According to r2SCAN, Ni5O4(AsO4)2 (P-1) has a shear modulus of 59 GPa and a Young's modulus of 151 GPa.
At the r2SCAN level, La2YInO6 (P21/c) shows a shear modulus of 62.9 GPa, a Young's modulus of 166 GPa, a Poisson ratio of 0.32, a density of 6.54 g/cm³, a hydrostatic bulk modulus of 150 GPa and a universal anisotropy index of 0.11.
At the r2SCAN level, MgTaB4 (P6/mmm) shows a shear modulus of 188 GPa, a Young's modulus of 434 GPa, a Poisson ratio of 0.16, a density of 7.35 g/cm³, a hydrostatic bulk modulus of 204 GPa and a universal anisotropy index of 0.93.
At the r²SCAN+rVV10 level, Ba4TeS3 (Cmmm) shows a shear modulus of 23.9 GPa, a Young's modulus of 60.3 GPa, a Poisson ratio of 0.26, a density of 4.56 g/cm³, a hydrostatic bulk modulus of 41.9 GPa and a universal anisotropy index of 1.1.
According to r²SCAN+rVV10, Cs5HgCl4 (P4/mmm) has a shear modulus of 10 GPa and a Young's modulus of 24 GPa.
According to r²SCAN+rVV10, AgCdAlTe3 (Cm) has a shear modulus of 14.9 GPa, a Young's modulus of 40.4 GPa, a Poisson ratio of 0.36, a density of 5.50 g/cm³, a hydrostatic bulk modulus of 46.6 GPa and a universal anisotropy index of 0.93.
At the r²SCAN+U level, Cr7TiO12 (P1) shows a shear modulus of 108 GPa, a Young's modulus of 280 GPa, a Poisson ratio of 0.30, a density of 5.09 g/cm³, a hydrostatic bulk modulus of 228 GPa and a universal anisotropy index of 0.29.
At the r2SCAN level, VPt4 (I4/m) shows a shear modulus of 98 GPa and a Young's modulus of 258 GPa.
At the r2SCAN level, Ba3Gd2O7 (I4/mmm) shows a shear modulus of 49.3 GPa and a Young's modulus of 126 GPa.
According to r²SCAN+rVV10, C2H6N2S (P-1) has a shear modulus of 5.6 GPa, a Young's modulus of 14.6 GPa, a Poisson ratio of 0.30, a density of 1.42 g/cm³, a hydrostatic bulk modulus of 11.5 GPa and a universal anisotropy index of 3.5.
According to r2SCAN, MgTi3N4 (R-3m) has a shear modulus of 184 GPa and a Young's modulus of 443 GPa.
At the r2SCAN level, SrAuZnGa2 (I-4m2) shows a shear modulus of 25.4 GPa, a Young's modulus of 67.7 GPa, a Poisson ratio of 0.33, a density of 7.81 g/cm³, a hydrostatic bulk modulus of 67.4 GPa and a universal anisotropy index of 0.37.
At the r²SCAN+rVV10 level, Ba3OSeS (P21/m) shows a shear modulus of 15.5 GPa, a Young's modulus of 38.4 GPa, a Poisson ratio of 0.24, a density of 4.43 g/cm³, a hydrostatic bulk modulus of 22.2 GPa and a universal anisotropy index of 1.6.
At the r2SCAN level, SrPd(SeO3)2 (C2/c) shows a shear modulus of 18.4 GPa, a Young's modulus of 49.0 GPa, a Poisson ratio of 0.33, a density of 4.68 g/cm³, a hydrostatic bulk modulus of 45.2 GPa and a universal anisotropy index of 3.5.
According to r2SCAN, LaYPd5Si2 (P4/mmm) has a shear modulus of 45.5 GPa, a Young's modulus of 122 GPa, a Poisson ratio of 0.34, a density of 8.48 g/cm³, a hydrostatic bulk modulus of 128 GPa and a universal anisotropy index of 0.23.
At the r2SCAN level, MgTi4N2 (Cmcm) shows a shear modulus of 99 GPa and a Young's modulus of 245 GPa.